Compound, Symmetry, Theory, Remark, Net magnetic moment [μB per formula unit]
CaMgSbBr, P-3m1, HSE06+D3, -, 0.00
Nb2N (diniobium nitride), Pnma, DFT-r2SCAN, -, 0.00
Ti2TlC, P6_3/mmc, DFT-r2SCAN, -, 0.00
PdH (palladium hydride), R-3m, DFT-r2SCAN, -, 0.00
Y2MoRu3, R-3m, DFT-r2SCAN, -, 0.76
Ac2O3, P-3m1, DFT-HSE06, -, 0.00
CrFe3NiAl5, P4mm, DFT-r2SCAN, the magnetic order is undecided, 0.75
Mn2Ti3N5, R-3m, r²SCAN+U, -, 0.00
Co6AgIrAl8, Pm-3m, r²SCAN-L, doubtful; another spin order may be lower, 2.45
Y2NiO4, I4/mmm, DFT-PBE, -, 0.37
Sr3NiRu2O9, P-3m1, r²SCAN+U, -, 0.00
AuSbTe, C2/c, r²SCAN+rVV10, -, 0.00
MoPt2Ni, P4/mmm, WC, another spin order may be lower, 1.45
CeRuAsO, P4/nmm, OFR2, -, 0.70
pyrochlore lanthanum hafnium oxide, Fd-3m, DFT-HSE06, -, 0.00
K3BaPu2O9, Cm, DFT-r2SCAN, -, 1.00
Cs2SnO2F2, I4/mmm, r²SCAN+rVV10, -, 0.00
cubic cerium dioxide, -, DFT-r2SCAN, -, 0.00
MgZr3Co4, C2/m, SOGGA, another spin order may be lower, 2.15
Sr3LaWN5, P2_1/m, DFT-r2SCAN, -, 0.00
BaNiF4, Cmc21, r²SCAN+D4, in its own antiferromagnetic order, 0.00
NbFeB, P-62m, DFT-PBEsol, the magnetic order is undecided, 0.05
ScAg2, I4/mmm, DFT-PBEsol, -, 0.00
LuCu2ScS4, P2/m, HSEsol, -, 0.00